{"compound": "Cu4Au3Al", "space_group": "P4/mmm", "method": "r2SCAN", "average interband ε₂ between 800 and 2500 nm": 49}
{"compound": "Co2Pt", "space_group": "I4/mmm", "method": "r2SCAN", "average interband ε₂ between 800 and 2500 nm": 47}
{"compound": "Be7Rh5", "space_group": "Immm", "method": "r2SCAN", "average interband ε₂ between 800 and 2500 nm": 28}
{"compound": "Sr2YPt9", "space_group": "R-3m", "method": "r2SCAN", "average interband ε₂ between 800 and 2500 nm": 45}
{"compound": "Ta2Zr", "space_group": "P63/mmc", "method": "r2SCAN", "average interband ε₂ between 800 and 2500 nm": 49}
{"compound": "ZrSnTe", "space_group": "I4/mmm", "method": "r2SCAN", "average interband ε₂ between 800 and 2500 nm": 14}
{"compound": "Pd3Pt4W", "space_group": "I4/mmm", "method": "r2SCAN", "average interband ε₂ between 800 and 2500 nm": 77}
{"compound": "Pd7Zn", "space_group": "I4/mmm", "method": "r2SCAN", "average interband ε₂ between 800 and 2500 nm": 49}
{"compound": "Pd4SnY", "space_group": "C2/m", "method": "r2SCAN", "average interband ε₂ between 800 and 2500 nm": 40}
{"compound": "CoTaTi4", "space_group": "Cmmm", "method": "r2SCAN", "average interband ε₂ between 800 and 2500 nm": 40}
{"compound": "HfZr2PdCu2Al3", "space_group": "Amm2", "method": "r2SCAN", "average interband ε₂ between 800 and 2500 nm": 36}
{"compound": "ordered W0.5Mo0.5Ni2", "space_group": "Pmmm", "method": "r2SCAN", "average interband ε₂ between 800 and 2500 nm": 39}